Simulation summary

[HSE] Be₂Sn₂As₃P (C2), point defect Hᵢ: transition level ε(+1/-1) measured from the VBM = 0.92 eV, transition level ε(+1/-1) measured down from the CBM = 0.44 eV
[PBE0] bixbyite In2O3 (Ia-3), vacancy of In next to a vacancy of O (remark: the host may rearrange around v_In–v_O(+3); the host may rearrange around v_In–v_O(+2)): transition level ε(+3/+2) measured from the VBM = 0.71 eV
[DD-RSH-CAM] chalcopyrite BeSiN2 (I-42d), Li on Be's site: transition level ε(0/-1) measured from the VBM = 1.60 eV, transition level ε(0/-1) measured down from the CBM = 4.21 eV
[HSE] chalcopyrite CuAlSe2 (I-42d), interstitial H: transition level ε(+1/-1) measured from the VBM = 0.92 eV, transition level ε(+1/-1) measured down from the CBM = 1.36 eV
[r2SCAN with HSE06 band edges] Sr2InTaO6 (P21/c), interstitial H: transition level ε(+1/-1) measured from the VBM = 4.28 eV, transition level ε(+1/-1) measured down from the CBM = 1.56 eV
[r2SCAN with HSE06 band edges] ordered Mg₀.₅Zn₀.₅O (P3m1), point defect F_{O}, site 1a at 0 0 0.61: transition level ε(+1/0) measured from the VBM = 3.46 eV, transition level ε(+1/0) measured down from the CBM = 0.08 eV
[DD-RSH-CAM] ordered ZnTe₀.₂₅Se₀.₇₅ (P-43m), point defect Te_{Zn}: transition level ε(-1/-2) measured from the VBM = 2.13 eV, transition level ε(-1/-2) measured down from the CBM = 0.48 eV
[DD-RSH-CAM] BiCuPtS₃ (P2₁2₁2₁), point defect N_{S}, site 4a at 0.24 0.13 0.91 (remark: further charges may be stable): transition level ε(+1/-1) measured from the VBM = 0.09 eV, transition level ε(+1/-1) measured down from the CBM = 1.25 eV
[HSE] AlVO4 (C2/m), interstitial V (remark: further charges may be stable): transition level ε(+4/+3) measured from the VBM = 0.86 eV, transition level ε(+4/+3) measured down from the CBM = 3.02 eV, transition level ε(+3/+1) measured from the VBM = 2.17 eV, transition level ε(+3/+1) measured down from the CBM = 1.70 eV
[DD-RSH-CAM] Mg₃WN₄ (Pmn2₁), point defect v_{N}, site 2a at 0 0.14 0.6 (remark: further charges may be stable): transition level ε(+2/+1) measured from the VBM = 1.12 eV, transition level ε(+2/+1) measured down from the CBM = 4.45 eV, transition level ε(+1/0) measured from the VBM = 3.75 eV, transition level ε(+1/0) measured down from the CBM = 1.82 eV, transition level ε(0/-1) measured from the VBM = 4.37 eV, transition level ε(0/-1) measured down from the CBM = 1.20 eV
[r2SCAN+rVV10 with HSE06 band edges] defect chalcopyrite ZnGa₂Te₄, point defect Gaᵢ: transition level ε(+3/+1) measured from the VBM = 0.68 eV, transition level ε(+3/+1) measured down from the CBM = 1.12 eV, transition level ε(+1/-1) measured from the VBM = 1.56 eV, transition level ε(+1/-1) measured down from the CBM = 0.24 eV
[HSE] InAl₂Sb₃ (Cc), point defect Mg_{Al}, site 4a at 0.0 0.25 0.5: transition level ε(0/-1) measured from the VBM = 0.03 eV, transition level ε(0/-1) measured down from the CBM = 1.59 eV
[HSE] BaYAgSe3 (Cmcm), La on Ba's site: transition level ε(+1/0) measured from the VBM = 2.03 eV, transition level ε(+1/0) measured down from the CBM = 0.04 eV
[r2SCAN with HSE06 band edges] 15R-ZnS (R3m), interstitial H: transition level ε(+1/-1) measured from the VBM = 2.13 eV, transition level ε(+1/-1) measured down from the CBM = 1.29 eV
[DD-RSH-CAM] alpha-GaGeTe, point defect Br_{Te} (remark: further charges may be stable): transition level ε(+1/-1) measured from the VBM = 0.87 eV, transition level ε(+1/-1) measured down from the CBM = 0.12 eV
[r2SCAN with HSE06 band edges] La₄Al₂O₉ (P2₁/c), point defect v_{La}, site 4e at 0.17 0.63 0.57 (remark: further charges may be stable): transition level ε(0/-3) measured from the VBM = 1.79 eV, transition level ε(0/-3) measured down from the CBM = 3.92 eV